Simulation summary

* GaAuAgMg (space group F-43m): r2SCAN meta-GGA hull distance 65 meV atom⁻¹, E$_{coh}$ 2.98 eV/atom, electronic DOS g(E$_{F}$) 0.21 per eV per atom, band value of the electronic specific heat coefficient 1.96 mJ/(mol K²), volumetric mass density 9.80 g/cm^3, formation energy per atom including spin-orbit coupling -0.278 eV/atom
* Ga$_{6}$Zr$_{2}$Sc (space group P6/mmm): r2SCAN meta-GGA hull distance 61 meV atom⁻¹, E$_{coh}$ 4.18 eV/atom, electronic DOS g(E$_{F}$) 0.34 per eV per atom, band value of the electronic specific heat coefficient 7.29 mJ/(mol K²), volumetric mass density 6.68 g/cm^3
* PdGdSb$_{2}$ (space group P4/nmm): r2SCAN meta-GGA hull distance 49 meV atom⁻¹, E$_{coh}$ 4.17 eV/atom, electronic DOS g(E$_{F}$) 0.54 per eV per atom, band value of the electronic specific heat coefficient 5.08 mJ/(mol K²), volumetric mass density 8.82 g/cm^3, formation energy per atom including spin-orbit coupling -0.865 eV/atom
* NiRh3Ir (space group P-1): r2SCAN meta-GGA hull distance 33 meV atom⁻¹, E$_{coh}$ 5.60 eV/atom, electronic DOS g(E$_{F}$) 1.24 per eV per atom, band value of the electronic specific heat coefficient 14.60 mJ/(mol K²), volumetric mass density 13.99 g/cm^3, formation energy per atom including spin-orbit coupling 0.009 eV/atom
* Ru$_{3}$V$_{2}$Zr (space group P4/mmm): r2SCAN meta-GGA hull distance 64 meV atom⁻¹, E$_{coh}$ 6.05 eV/atom, electronic DOS g(E$_{F}$) 0.77 per eV per atom, band value of the electronic specific heat coefficient 10.86 mJ/(mol K²), volumetric mass density 9.31 g/cm^3
* Zn$_{5}$TiSc$_{4}$ (space group P4/mmm): r2SCAN meta-GGA hull distance 13 meV atom⁻¹, E$_{coh}$ 3.18 eV/atom, electronic DOS g(E$_{F}$) 0.67 per eV per atom, band value of the electronic specific heat coefficient 15.7 mJ/(mol K²), volumetric mass density 5.16 g/cm^3
* NbInSeS (space group P3m1): r2SCAN meta-GGA hull distance 27 meV atom⁻¹, E$_{coh}$ 4.50 eV/atom, electronic DOS g(E$_{F}$) 0.39 per eV per atom, band value of the electronic specific heat coefficient 3.68 mJ/(mol K²), volumetric mass density 5.92 g/cm^3
* Zr5Au3B (space group P63/mcm): r2SCAN meta-GGA hull distance 0.0 meV atom⁻¹, E$_{coh}$ 5.61 eV/atom, electronic DOS g(E$_{F}$) 0.81 per eV per atom, band value of the electronic specific heat coefficient 17.19 mJ/(mol K²), volumetric mass density 10.35 g/cm^3, formation energy per atom including spin-orbit coupling -0.657 eV/atom
* Sn$_{3}$PdV$_{12}$ (space group Pmmm): r2SCAN meta-GGA hull distance 33 meV atom⁻¹, E$_{coh}$ 4.49 eV/atom, electronic DOS g(E$_{F}$) 0.99 per eV per atom, band value of the electronic specific heat coefficient 37.3 mJ/(mol K²), volumetric mass density 7.36 g/cm^3, formation energy per atom including spin-orbit coupling -0.121 eV/atom
* Zn$_{15}$Rh$_{2}$Sr$_{2}$ (space group R-3m): r2SCAN meta-GGA hull distance 59 meV atom⁻¹, E$_{coh}$ 2.18 eV/atom, electronic DOS g(E$_{F}$) 0.38 per eV per atom, band value of the electronic specific heat coefficient 16.9 mJ/(mol K²), volumetric mass density 7.30 g/cm^3
* Pd$_{6}$Fe$_{2}$Mn (space group C2/m): r2SCAN meta-GGA hull distance 46 meV atom⁻¹, E$_{coh}$ 4.34 eV/atom, electronic DOS g(E$_{F}$) 0.57 per eV per atom, band value of the electronic specific heat coefficient 12.15 mJ/(mol K²), volumetric mass density 10.24 g/cm^3
* Ba2CaMg3Sn4 (space group P-4m2): r2SCAN meta-GGA hull distance 56 meV atom⁻¹, E$_{coh}$ 3.03 eV/atom, electronic DOS g(E$_{F}$) 0.33 per eV per atom, band value of the electronic specific heat coefficient 7.9 mJ/(mol K²), volumetric mass density 4.62 g/cm^3, formation energy per atom including spin-orbit coupling -0.600 eV/atom